First-principles data

| crystal | symmetry | case | theory | remark | result |
|---|---|---|---|---|---|
| SnSbAs | #156 | - | r2SCAN+rVV10 | - | atomic volume 25.3 Å³ per atom |
| MgMnO2 | R-3m | at 600 K | r2SCAN+U | - | κL along a 6.9 W/mK; lattice thermal conductivity κl in the b direction 6.9 W/mK; lattice thermal conductivity along [001] 5.7 W/mK |
| BiLiCs₂ | #63 | - | r2SCAN shifted to the HSE06 gap + spin-orbit coupling | - | calculated absorption edge offset above Eg 0.30 eV; direct-transition absorption onset at α = 10 × 10⁴ cm⁻¹ 1.75 eV; direct-transition absorption coefficient α(589 nm) 26 per μm; ideal solar cell efficiency for a 0.5 μm thick absorber with direct absorption only 21.2 % |
| C₃H₅N₉ | #2 | - | r2SCAN+rVV10 | - | ΔEf 0.10 eV per atom |
| MgAgAsO₄ | #82 | - | r2SCAN | - | hull distance 55 meV atom⁻¹; cohesive energy 4.31 eV per atom; density 4.16 g/cm3 |
| C₁₁H₁₀AuCl₄N | #2 | - | r2SCAN+rVV10 | - | atomic volume 12.1 Å³ per atom |
| CrAlSe₃ | #62 | - | r2SCAN | - | mean-field critical temperature 193 K; TCW 193 K; magnon bandwidth 58 meV |
| Bi₂MgO₆ | #136 | - | LDA | - | atomic volume 12.7 Å³ per atom |
| P63/mmc MoSe2(0001) on Fm-3m BaF2(111) | - | - | r2SCAN+rVV10 with HSE06 band edges | - | valence-band edge of the film above that of the substrate 3.65 eV; conduction-band edge of the film above that of the substrate -3.78 eV |
| CrGeVO₆ | #102 | at 600 K | r2SCAN+U | - | κL along a 5.1 W/mK; lattice thermal conductivity κl in the b direction 5.1 W/mK; lattice thermal conductivity along [001] 5.3 W/mK |
| W₂BiErO₉ | #62 | on the r2SCAN structure | LAK | 4f levels left out | calculated smallest direct gap 3.67 eV |
| Nb₃Te₅ | #1 | - | r2SCAN+rVV10 | - | average Bader charge of Nb 1.14 e; average Bader charge of Te -0.68 e |
| ordered ScPt₂Ge₀.₅Si₀.₅ | #38 | - | r2SCAN | - | Im ε_inter at ħω = 0.5 eV 13; Im ε_inter at ħω = 0.75 eV 11; Im ε_inter at ħω = 1 eV 12; Im ε_inter at ħω = 1.25 eV 15; Im ε_inter at ħω = 1.5 eV 15; Im ε_inter at ħω = 2 eV 21 |
| YNbPd2Sn2 | Pmn21 | - | HSE06 + spin-orbit coupling | - | intrinsic Seebeck coefficient at 300 K -162 uV/K; intrinsic Seebeck coefficient at 600 K -151 uV/K; intrinsic Seebeck coefficient at 900 K -124 uV/K |
| Re₂CoRa₄O₁₂ | #166 | - | r2SCAN+U | - | effective density of states for holes at T = 300 K 3.3e+20 cm⁻³; E(VB) − E(VB−1) in the spin channel of the valence-band maximum 0.13 eV; energy separation between the spin-up and spin-down valence-band maxima 0.34 eV |
| Au₃IrY₄ | #123 | - | r2SCAN | - | ρλ along the worst axis 13.6 ×10⁻¹⁶ Ω m² |